MgHfZnCd (space group I4/mmm) was studied in PET-OMAD-S (machine-learned potential), where its volume of the unit cell (Z = 8) equals 599.8 Å³.

TlNbO4 (space group P2/c) was studied in PBE0, where its volume of the conventional unit cell (Z = 2) equals 152.3 Å³.

zinc metatitanate (space group Imma) was studied in DFT (LDA), where its unit cell volume (Z = 4) equals 196.2 Å³.

B2 IrAl (space group Pm-3m) was studied in DFT-r2SCAN, where its unit cell volume (Z = 1) equals 26.76 Å³.

Within DFT-r2SCAN, CaCuMgVSe4 (space group Cmc21) is found to have a unit cell volume (Z = 4) of 665.9 Å³.

BaGeO2(SO4) (space group P21) was studied in DFT-r2SCAN, where its unit cell volume (Z = 8) equals 1066 Å³.

Within DFT-r2SCAN, BaLi2SiS3Se (space group P1) is found to have a volume of the conventional unit cell of 181.9 Å³ and a number of atoms in the cell of 8.

Cs2AgYCl6 (space group Fm-3m) was studied in DFT-PBEsol, where its cell volume (40 atoms) equals 1180 Å³ and its volume per atom equals 29.49 Å³.

Within optB88-vdW, HfNi6Ge6 (space group P6/mmm) is found to have a unit cell volume (Z = 1) of 179.7 Å³.

Within vdW-DF2, lithium aluminum disulfide (space group R-3m) is found to have a unit cell volume (hexagonal axes, Z = 3) of 247.0 Å³ and a volume per atom of 20.58 Å³.

Within r2SCAN+rVV10, KMn2PSe (space group I4mm) is found to have a unit cell volume (Z = 2) of 225.6 Å³.

Within r2SCAN+U, KCo2ScF8 (space group C2/m) is found to have a unit cell volume of 352.1 Å³ and a number of formula units Z of 2.

Within DFT (LDA), Pb3SnTi2O9 (space group Cmmm) is found to have a volume of the conventional unit cell of 368.1 Å³ and a number of atoms in the cell of 30.

Within EAM (force field), Co4PdNi (space group P-6m2) is found to have a volume of the unit cell (Z = 1) of 71.09 Å³ and a volume per atom of 11.85 Å³.

Within PET-OMat-S (machine-learned potential), Co2PtNi (space group Pmmm) is found to have a cell volume (4 atoms) of 48.85 Å³.

KAgCuBr5 (space group C2/c) was studied in r2SCAN+rVV10, where its unit-cell volume equals 936.6 Å³ and its number of atoms in the cell equals 32.

Within HISS, Au3Ag (space group I4/mmm) is found to have a unit-cell volume (8 atoms) of 140.2 Å³.

Within DFT-r2SCAN, KSrSiTe3 (space group Cmcm) is found to have a cell volume V (Z = 8) of 1884 Å³ and a volume per atom of 39.26 Å³.

Within MACE-MPA-0 (machine-learned potential), SrCaNb2O6 (space group P4/mmm) is found to have a volume of the conventional unit cell of 133.7 Å³ and a number of formula units Z of 1.

VW2NbSi4 (space group Pmm2) was studied in PET-OMat-S (machine-learned potential) (remark: doubtful: it relaxed to a cell whose proportions differ from the given one's by over 8%), where its conventional cell volume equals 119.7 Å³, its number of atoms in the cell equals 8 and its volume per atom equals 14.97 Å³.

Within DFT-PBEsol, BaTiAg2Sb4 (space group P4mm) is found to have a volume of the conventional unit cell (Z = 1) of 204.9 Å³ and a volume per atom of 25.61 Å³.

Cd2Pb2SSe3 (space group P3m1) was studied in DFT-PBEsol, where its conventional cell volume equals 251.8 Å³ and its number of atoms in the cell equals 8.

NiGaSn (space group R-3m) was studied in DFT-r2SCAN, where its conventional cell volume (hexagonal axes, 18 atoms) equals 311.0 Å³.

Within DFT-PBEsol, Rh5Al3 (space group Cmmm) is found to have a unit cell volume (16 atoms) of 214.5 Å³.

Within DFT-r2SCAN, Ba3BiO (space group Pm-3m) is found to have a conventional cell volume (5 atoms) of 161.7 Å³ and a volume per atom of 32.34 Å³.

CeTe (space group Fm-3m) was studied in DFT-PBEsol, where its unit-cell volume equals 242.1 Å³ and its number of atoms in the cell equals 8.

BaTiOF4 (space group C2/c) was studied in r2SCANh, where its unit cell volume equals 408.2 Å³ and its number of atoms in the cell equals 28.

Al2ScInN4 (space group R3m) was studied in DFT-PBE, where its volume of the unit cell (hexagonal axes) equals 249.5 Å³ and its number of formula units Z equals 3.

Within DFT-PBEsol, B2NAs (space group Pmn21) is found to have a volume of the conventional unit cell (8 atoms) of 75.26 Å³.

CoSb2 (space group Pa-3) was studied in DFT-PBE, where its volume of the unit cell (Z = 4) equals 246.2 Å³.

Within DFT-r2SCAN, La2FeTiSiN3 (space group P21/m) is found to have a volume of the conventional unit cell (Z = 2) of 252.8 Å³.

Within DFT-r2SCAN, CoW3N6 (space group Cm) is found to have a unit-cell volume of 212.0 Å³ and a number of atoms in the cell of 20.